DFT results

Compound & Theory & Minimum interfacial distance [angstrom] & Interfacial dipole energy [eV] \\
\hline
cubic LaSb(100)/half-Heusler NbFeSb(110) interface & r²SCAN+rVV10 & 2.75 & -0.18 \\
fcc Al(110)/orthorhombic TlI(001) interface & r²SCAN+rVV10 & 2.83 & 0.17 \\
P63/mmc Pm(0001) on R-3m MgCN2(01-12) & r²SCAN+rVV10 & 2.51 & 0.79 \\